Calculated properties

- Ag₂ZnGeTe₄ [#82]: HSE06+D3 volume of the unit cell (Z = 2) 465.1 Å³
- Sc3InO [Pmmm]: DFT-PBEsol volume of the unit cell 87.50 Å³, number of atoms in the cell 5
- AgSn₃Te₄ [#221]: r2SCAN+rVV10 volume of the unit cell 236.2 Å³, number of atoms in the cell 8, volume per atom 29.53 Å³
- IrPt3Si4 [Pm]: SevenNet-l3i5 (machine-learned potential) volume of the unit cell (8 atoms) 121.7 Å³, volume per atom 15.22 Å³
- K3Mg2F7 [I4/mmm]: PBE0 volume of the unit cell 338.6 Å³, number of atoms in the cell 24
- Y₂SiPoO₄ [#57]: DFT-r2SCAN volume of the unit cell (Z = 4) 481.9 Å³
- Ti3AlC2 [P63/mmc]: SevenNet-l3i5 (machine-learned potential) volume of the unit cell (12 atoms) 153.6 Å³, volume per atom 12.80 Å³
- NbMoN2 [P63/mmc]: DFT-PBE volume of the unit cell 83.72 Å³, number of atoms in the cell 8
- Ti₆NiPd [#99]: DFT-r2SCAN volume of the unit cell (8 atoms) 126.0 Å³, volume per atom 15.75 Å³
- C₄H₈N₂O₂Se [#2]: r2SCAN+D3(BJ)-ATM volume of the unit cell (34 atoms) 330.2 Å³
- LiAg3Bi4Zr2O8Se4 [C222]: DFT-r2SCAN volume of the unit cell 721.1 Å³, number of formula units Z 2
- La₂NpO₄S [#38]: r2SCAN+U volume of the unit cell (Z = 2) 287.0 Å³
- Ca₂TiNbO₆ [#123]: MACE-MPA-0 (machine-learned potential) volume of the unit cell (Z = 1) 125.3 Å³
- TlY₄InTe₈ [#166]: vdW-DF3-opt2 volume of the unit cell (hexagonal axes) 1402 Å³, number of atoms in the cell 42
- Se [P3121]: DFT (LDA) volume of the unit cell 68.73 Å³, number of atoms in the cell 3
- La₅In₃ [#140]: DFT-r2SCAN volume of the unit cell (32 atoms) 1062 Å³
- YAlO3 [R-3c]: DFT-r2SCAN volume of the unit cell (hexagonal axes, Z = 6) 302.5 Å³
- C₁₅H₁₅FN₄O₄ [#2]: r2SCAN+rVV10 volume of the unit cell 710.6 Å³, number of formula units Z 2
- Zr₂Be₂C₃ [#166]: DFT-r2SCAN volume of the unit cell (hexagonal axes, Z = 3) 220.3 Å³
- BeCdGe2As4 [I-4]: DFT-r2SCAN volume of the unit cell (16 atoms) 359.6 Å³
- Cd₄SiSe₆ [#9]: r2SCAN+rVV10 volume of the unit cell 1146 Å³, number of formula units Z 4
- yttrium oxide iodide [#129]: PBE+D3(BJ) volume of the unit cell (Z = 2) 139.4 Å³, volume per atom 23.24 Å³
- Ga₂BAs₃ [#119]: r2SCAN+D3(BJ) volume of the unit cell 231.1 Å³, number of formula units Z 2
- Sr3MgHf2Zr2Sb8 [C2/m]: PET-OMat-S (machine-learned potential) volume of the unit cell 939.7 Å³, number of atoms in the cell 32
- IrWO₅ [#38]: DFT (LDA) volume of the unit cell (14 atoms) 177.9 Å³
- Mg₂HgNi₃O₆ [#166]: r2SCAN+U volume of the unit cell (hexagonal axes) 371.5 Å³, number of formula units Z 3, volume per atom 10.32 Å³
- KIrSe2 [R-3m]: DFT (LDA) volume of the unit cell (hexagonal axes, Z = 3) 260.7 Å³, volume per atom 21.72 Å³
- Rb2NaNbO4 [I-42m]: DFT-PBEsol volume of the unit cell 331.1 Å³, number of atoms in the cell 16
- NaCl-type baria: DFT-HSE06 volume of the unit cell (8 atoms) 169.2 Å³, volume per atom 21.15 Å³
- Pb₄HgSe₂Te₃ [#160]: rev-vdW-DF2 volume of the unit cell (hexagonal axes, Z = 3) 933.3 Å³
- Mn₂ScSbO₆ [#15]: r2SCAN+U volume of the unit cell 495.6 Å³, number of formula units Z 4
- La₃In₃Se₂S₄ [#1]: PET-OMAD-S (machine-learned potential) volume of the unit cell (12 atoms) 330.6 Å³